First-principles data

| Crystal | Theory | Remark | Result |
|---|---|---|---|
| film of cubic TaIr3(110) on C-type Pr2O3(110) | r²SCAN+rVV10 | this method failed a lab check: work of separation | work of separation 2.78 J/m² |
| film of orthorhombic PbCl2(100) on cubic CdTe(100) | r²SCAN+rVV10 | - | work of separation 0.616 J/m²; shortest distance across 2.58 Å; interface dipole -0.446 eV |
| film of hexagonal WS2(0001) on cubic Cu3TaS4(110) | r²SCAN+rVV10 | - | work of separation 0.392 J/m²; shortest distance across 2.21 Å; interface dipole -0.479 eV |
| scheelite-type BaWO4(001) with an Ag(111) overlayer | r²SCAN+rVV10 | this method failed a lab check: a work of adhesion's change between two substrates | work of separation 0.490 J/m²; work of adhesion (at most twice the metal's surface energy) 0.494 J/m²; contact angle 127 degrees |